Task: estimate the r²SCAN result for CoTaP (Pnma, No. 62).
Answer: computed electronic band gap 0.0 eV

Task: estimate the r2SCAN+U result for NiFeO5P (Pnma, No. 62) (600 K).
Answer: κph ∥ a 2.2 W/(m K), LTC along the b-axis 3.3 W/(m K) and κL along c 2.4 W/(m K)

Q: What does r2SCAN+rVV10 shifted to the HSE06 gap give for Cs4GeTe6 (P21/c, No. 14)?
A: The long-wavelength refractive index is 2.51, the ε_inf is 6.33, the refractive index at a wavelength of 589 nm is 3.14, the long-wavelength refractive-index anisotropy is 0.494, the refractive-index anisotropy at 589 nm is 0.733 and the optical absorption edge at 1 μm⁻¹ (direct transitions only) is 1.74 eV.

Task: estimate the r²SCAN result for a (001) slab of AuKS (Ccc2, No. 37) (remark: may be polar).
Answer: γ_surf 0.3 J m-2